According to DFT (r2SCAN), hexagonal W2N (P6_3/mmc) (at 600 kelvin) has a third-order force as a percentage of the second-order force for classical thermal displacements of 17, a Γ_4ph as a percentage of Γ_total for heat-carrying phonons of 19 and a percentage contribution of tunneling to thermal conductivity of 0.00.
At the DFT (r2SCAN) level, tetragonal Ba2Zn2SbAsF2 (P4mm) (at 300 kelvin) (remark: These force constants put the top of the spectrum at 286 cm⁻¹, where frozen waves give 309, so the fit is doubtful) shows a third-order force as a percentage of the second-order force for classical thermal displacements of 24, a Γ_4ph as a percentage of Γ_total for heat-carrying phonons of 10 and a percentage contribution of tunneling to thermal conductivity of 5.
At the r2SCAN+U level, tetragonal Sr2MnTiO6 (P4/mmm) (at 300 kelvin) shows a third-order force as a percentage of the second-order force for classical thermal displacements of 13, a Γ_4ph as a percentage of Γ_total for heat-carrying phonons of 13 and a percentage contribution of tunneling to thermal conductivity of 10.
According to DFT (r2SCAN), monoclinic ZnTeO4 (C2/c) (at 300 kelvin) has a third-order force as a percentage of the second-order force for classical thermal displacements of 13, a Γ_4ph as a percentage of Γ_total for heat-carrying phonons of 18 and a percentage contribution of tunneling to thermal conductivity of 5.
At the DFT (r2SCAN) level, cubic TiRuRhGa (F-43m) (at 300 kelvin) shows a third-order force as a percentage of the second-order force for classical thermal displacements of 11, a Γ_4ph as a percentage of Γ_total for heat-carrying phonons of 10 and a percentage contribution of tunneling to thermal conductivity of 0.00.
At the DFT (r2SCAN) level, trigonal Sr3P6O6N8 (P-3) (at 600 kelvin) shows a third-order force as a percentage of the second-order force for classical thermal displacements of 17, a Γ_4ph as a percentage of Γ_total for heat-carrying phonons of 14 and a percentage contribution of tunneling to thermal conductivity of 28.
According to DFT (r2SCAN), rhombohedral KAl(CO3)2 (R-3) (at 600 kelvin) has a third-order force as a percentage of the second-order force for classical thermal displacements of 17, a Γ_4ph as a percentage of Γ_total for heat-carrying phonons of 21 and a percentage contribution of tunneling to thermal conductivity of 16.